Simulation summary

r2SCAN + SOC predicts that intermetallic FeCo<sub>4</sub>Ga (C2/m, #12) has a spin magnetization of 1.67 T.
r2SCAN + SOC predicts that intermetallic Sc<sub>4</sub>CoPt<sub>3</sub> (I4/mmm, #139) has a spin magnetization of 0.11 T.
r2SCAN + SOC gives intermetallic WCo<sub>2</sub>Pt (I-4m2, #119) a spin magnetization of 0.57 T.
r2SCAN + SOC gives Ni<sub>3</sub>Pt<sub>4</sub>Sb (nickel platinum antimonide) (I4/mmm, #139) a spin magnetization of 0.31 T.
r2SCAN + SOC gives Fe<sub>2</sub>CoPdN (iron cobalt palladium nitride) (P4/mmm, #123) a spin magnetization of 1.61 T.
r2SCAN + SOC predicts that intermetallic Sc<sub>3</sub>NbCo<sub>4</sub> (I4/mmm, #139) has a spin magnetization of 0.23 T.
r2SCAN + SOC predicts that intermetallic MnCo<sub>4</sub>Al<sub>3</sub> (Pmmm, #47) has a spin magnetization of 0.59 T.
r2SCAN + SOC predicts that Sr2CeCrO6 (P21/c) has a spin magnetization of 0.17 T.
r2SCAN + SOC gives intermetallic Sc<sub>2</sub>CoZn (Cmcm, #63) a spin magnetization of 0.09 T.
r2SCAN + SOC predicts that Cu2(HF)2(HF2)F2 (C2/c) has a spin magnetization of 0.09 T.
r2SCAN + SOC predicts that Sc2VInC (P4/mmm) has a spin magnetization of 0.25 T.
r2SCAN + SOC predicts that Ag2MnAlSe4 (I-4) has a spin magnetization of 0.24 T.